Calculated properties

Compound; Symmetry; Method; Remark; Magnetic moment [μB/formula unit]
α-manganese arsenide; -; vdW-DF3-opt2; in its own antiferromagnetic order; 0.00
Na2CrO3; Fddd, No. 70; DFT (r2SCAN); -; 0.00
Bi2MgTe4; P3m1, No. 156; r2SCAN+rVV10; -; 0.00
Ti4MoCo3; P4/mmm, No. 123; DFT (r2SCAN); the magnetic order is undecided; 2.06
iron oxybromide (FeOBr); Pmmn, No. 59; r2SCAN+U+rVV10; -; 0.00
Zr2NiP; P21/m, No. 11; DFT (r2SCAN); -; 0.00
LiCo4O8; R-3m, No. 166; DFT (r2SCAN); the magnetic order is undecided; 0.00
Al5O6(NO2)(OH)2; P-1; r2SCAN+rVV10; -; 0.00
Tl2InAlSe4; I-42m; r2SCAN+rVV10; -; 0.00
Hg24Cd7CrSe32; Cm; r2SCAN+rVV10; the magnetic order is undecided; 0.00
Dy3GaSn4; P-6, No. 174; DFT (r2SCAN); 4f moments left out; 0.00
Cd16RuSi15N32; P1, No. 1; DFT (r2SCAN); -; 0.00
Rb2KWS4; I-4, No. 82; r2SCAN+rVV10; -; 0.00
CNI; R3m, No. 160; HSE06+D3; -; 0.00
TiCo7; Fm-3m, No. 225; DFT-PBEsol; -; 8.20
KPuO2(NO3)3; C2/c, No. 15; r2SCAN+U; -; 2.00
Ni3TiSn2(PO4)6; R3, No. 146; r2SCAN+U; -; 2.00
SrIn2Sn2; P-3m1; DFT (r2SCAN); -; 0.00
Cs2LiMnC6N6; Fm-3m; DFT-PBE; other calculations of this phase find no net moment; 2.00
CrMoO3; R-3, No. 148; r2SCAN+U; -; 0.00
K4Cu4S5; Cmmm, No. 65; DFT (r2SCAN); -; 0.00
Mg2Cu3Si; P63/mmc; DFT (r2SCAN); -; 0.00
Ta5V5N12; P321, No. 150; DFT-PBE; another spin order may be lower; 1.98
MnBiSbO6; P312, No. 149; HISS; other calculations of this phase find no net moment; 5.00